- C6H14Bi2I8N2O4S2 (P21): r2SCAN+rVV10 mean Bader basin volume (N) 12.4 Å³, mean Bader basin volume (H) 4.2 Å³, mean Bader basin volume (Bi) 24.8 Å³, mean Bader basin volume (C) 6.8 Å³, mean Bader basin volume (O) 17.4 Å³, mean Bader basin volume (S) 25.5 Å³
- tetragonal Ti5GaSi2 (I4/mcm), neutral V_Si, 32-atom supercell, referenced to the pure elements: r2SCAN+D3(BJ)-ATM formation energy 3.42 eV
- AlP0.25Sb0.75/GaAs0.5Sb0.5 on InP(110): HSE06+SOC electron barrier from the first layer into the second -0.177 eV, hole barrier from the first layer into the second -0.213 eV, calculated first layer's gap 1.12 eV, calculated second layer's gap 0.726 eV
- orthorhombic GaVO4 (Cmcm), v_V: r2SCAN with HSE06 band edges (remark: further charges may be stable) zero phonon line (hole capture at charge -1) 2.55 eV, relaxation energy (hole capture at charge -1) 1.25 eV, mean phonon energy (hole capture at charge -1) 53 meV, lower bound on the Huang Rhys factor (hole capture at charge -1) 23.6, classical barrier to nonradiative capture (hole capture at charge -1) 0.34 eV, emission peak if radiative (hole capture at charge -1) 1.30 eV
- hexagonal ordered Mg0.5Zn0.5O (P-6m2), (10-10) biaxial strain, ε = +2%: rigid-ion Morse (force field) energy relative to the unstrained cell 3.915 meV/atom, mean in-plane stress, positive in tension 2.766 GPa
- tetragonal Sr2Pt4AgGe3 (P-4m2): r2SCAN meta-GGA absorption of a small sphere in water (400 to 700 nm) 24 μm²/μm³, absorption of a small sphere in water (700 to 1350 nm) 6.9 μm²/μm³
- orthorhombic Hf2NbCo2 (Immm): r2SCAN meta-GGA quadrupole coupling size (Nb) 67.6 MHz, highest NQR line (Nb) 11.2 MHz, field gradient Vzz (Co) 2.11 ×10²¹ V/m², field gradient's asymmetry (Co) 0.25, quadrupole coupling size (Co) 21.4 MHz, highest NQR line (Co) 4.57 MHz
- triclinic AsP2O7 (P1): r2SCAN meta-GGA largest shear thickness coupling k2 9.2 %, largest clamped film e31f 0.86 C/m², largest harvesting figure 8.0 GPa
- ScPt9In4 (P63/mmc), (10-12) surface: r2SCAN meta-GGA surface energy 1.53 J/m2
- cubic Mg2Si (Fm-3m), Cu_Mg, growth conditions most conducive to defect formation: r2SCAN with HSE06 band edges formation energy with Fermi level in mid gap 1.22 eV
- hexagonal CsTaCl3 (P63/mmc): MACE-MPA-0 (machine-learned potential) shear modulus (Hill average) 9.35 GPa, Young's modulus (Hill average) 23.91 GPa, elastic constant C11 20.47 GPa, elastic constant C12 9.84 GPa, elastic constant C13 13.42 GPa, elastic constant C33 74.19 GPa
- monoclinic Ca2YNi4Ga2 (C2/m): r2SCAN meta-GGA plasma frequency 4.13 eV, rms Fermi velocity 4.35 ×10⁵ m/s, resistivity times mean free path 13.4 ×10⁻¹⁶ Ω m², lowest plasma frequency 3.08 eV, highest plasma frequency 5.28 eV, resistivity times mean free path along best axis 9.15 ×10⁻¹⁶ Ω m²
- triclinic ordered Sn0.125Ge0.875Se0.125Te0.875 (P1), neutral V_Te (site 2 of 7), 32-atom supercell, referenced to the pure elements: r2SCAN meta-GGA (remark: doubtful: it includes the strain energy of another functional's geometry) formation energy 1.44 eV
- tetragonal Fe5Ni4 (I4/mmm): r2SCAN meta-GGA reflectance (450 nm) 60 %, reflectance (550 nm) 65 %, reflectance (633 nm) 64 %, reflectance (650 nm) 64 %
- NbTi2SiC4 (Pm): DFT (PBEsol) (remark: doubtful: a reported test of magnetic order or of stability may not show what is said of it) volume 11.4 Å³/atom
- P-4m2 AlGaAs2 (100) [zincblende (110)] with a P63/m Ti3Se4 (10-10) overlayer: r2SCAN+rVV10 shortest distance across 2.50 Å, interface dipole -0.955 eV